Computed values

crystal	symmetry	theory	result
RbK3F4	Cmmm	DFT-r2SCAN	average QTAIM charge of Rb 0.88 e; average QTAIM charge of K 0.87 e; average QTAIM charge of F -0.87 e
Ga2InN3	Cc, No. 9	DFT-r2SCAN	average QTAIM charge of In 1.54 e; average QTAIM charge of Ga 1.63 e; average QTAIM charge of N -1.60 e
In3Pt2Sc3	P-62m, No. 189	DFT-r2SCAN	average QTAIM charge of Sc 1.59 e; average QTAIM charge of Pt -1.83 e; average QTAIM charge of In -0.38 e
Ag2RaGeSe4	I222, No. 23	r2SCAN+rVV10	average QTAIM charge of Ag 0.28 e; average QTAIM charge of Ra 1.52 e; average QTAIM charge of Ge 1.05 e; average QTAIM charge of Se -0.78 e
NiCuS2	P-4m2, No. 115	DFT-r2SCAN	average QTAIM charge of Cu 0.63 e; average QTAIM charge of Ni 0.70 e; average QTAIM charge of S -0.67 e
TaBr2Cl2	Immm, No. 71	r2SCAN+rVV10	average QTAIM charge of Ta 2.07 e; average QTAIM charge of Br -0.48 e; average QTAIM charge of Cl -0.55 e
RhNiHfSc	F-43m, No. 216	DFT-r2SCAN	average QTAIM charge of Sc 1.56 e; average QTAIM charge of Hf 1.51 e; average QTAIM charge of Ni -1.17 e; average QTAIM charge of Rh -1.90 e
AuIrSr3	C2/m, No. 12	DFT-r2SCAN	average QTAIM charge of Sr 1.13 e; average QTAIM charge of Ir -1.58 e; average QTAIM charge of Au -1.80 e
UOBr2	Cm, No. 8	r2SCAN+rVV10	average QTAIM charge of U 2.42 e; average QTAIM charge of O -1.24 e; average QTAIM charge of Br -0.59 e
Sn4Cu4Dy3	Immm, No. 71	DFT-r2SCAN	average QTAIM charge of Dy 1.52 e; average QTAIM charge of Cu -0.36 e; average QTAIM charge of Sn -0.78 e
Co2La2Te	P63/mmc, No. 194	DFT-r2SCAN	average QTAIM charge of La 1.49 e; average QTAIM charge of Co -0.86 e; average QTAIM charge of Te -1.25 e
PtNi2Ge	Cmcm, No. 63	DFT-r2SCAN	average QTAIM charge of Ni 0.09 e; average QTAIM charge of Pt -0.54 e; average QTAIM charge of Ge 0.37 e
TaHfMn2O8	Cmmm, No. 65	r2SCAN+U	average QTAIM charge of Mn 1.98 e; average QTAIM charge of Hf 2.72 e; average QTAIM charge of Ta 3.01 e; average QTAIM charge of O -1.21 e
Pt3Pr2Si5	Ibam, No. 72	DFT-r2SCAN	average QTAIM charge of Pr 1.60 e; average QTAIM charge of Pt -1.70 e; average QTAIM charge of Si 0.38 e
Ta7GdO19	P-6c2, No. 188	DFT-r2SCAN	average QTAIM charge of Gd 2.27 e; average QTAIM charge of Ta 3.08 e; average QTAIM charge of O -1.25 e
Ti2RhS4	C2/m, No. 12	DFT-r2SCAN	average QTAIM charge of Rh 0.46 e; average QTAIM charge of Ti 1.71 e; average QTAIM charge of S -0.97 e
ZnAuIrTi	P4mm, No. 99	DFT-r2SCAN	average QTAIM charge of Ti 1.53 e; average QTAIM charge of Ir -1.21 e; average QTAIM charge of Au -0.85 e; average QTAIM charge of Zn 0.52 e
Ta2B	I4/mcm, No. 140	DFT-r2SCAN	average QTAIM charge of Ta 0.75 e; average QTAIM charge of B -1.49 e
C14H16N2O8Zn	P-1, No. 2	r2SCAN+rVV10	average QTAIM charge of N -0.73 e; average QTAIM charge of H 0.24 e; average QTAIM charge of Zn 1.44 e; average QTAIM charge of C 0.37 e; average QTAIM charge of O -1.13 e
Zr5B6	Cmmm, No. 65	DFT-r2SCAN	average QTAIM charge of Zr 1.37 e; average QTAIM charge of B -1.14 e
Ti2CoAl	I4/mmm	DFT-r2SCAN	average QTAIM charge of Ti 0.71 e; average QTAIM charge of Co -1.76 e; average QTAIM charge of Al 0.34 e
IrSrSi2	Cmcm, No. 63	DFT-r2SCAN	average QTAIM charge of Sr 1.37 e; average QTAIM charge of Ir -1.97 e; average QTAIM charge of Si 0.30 e
LaTlCs2F6	P21/c, No. 14	DFT-r2SCAN	average QTAIM charge of Cs 0.91 e; average QTAIM charge of Tl 0.87 e; average QTAIM charge of La 2.30 e; average QTAIM charge of F -0.83 e
NiFeScGe2	I-4m2, No. 119	DFT-r2SCAN	average QTAIM charge of Sc 1.60 e; average QTAIM charge of Fe 0.20 e; average QTAIM charge of Ni -0.35 e; average QTAIM charge of Ge -0.73 e